DFT results

Task: estimate the DFT (r2SCAN) result for Gd-155 Mossbauer data on Gd2ThMg in P4/mmm, no. 123.
Answer: isomer shift δ at the Gd site referred to a source embedded in SmPd3 0.13 mm/s, e²qQ for Gd 0.95 mm/s, V_zz(Gd) 2.15 ×10²¹ V/m² and η_Q(Gd) 0.02